r2SCAN meta-GGA gives Sr2Hf6N9 (strontium hafnium nitride) (space group #162) a volume of the unit cell (Z = 1) of 236.0 Å³ and a volume per atom of 13.88 Å³. MS0 predicts that SrCaTe2 (space group R3m) has a volume of the unit cell (hexagonal axes) of 430.1 Å³ and a number of formula units Z of 3.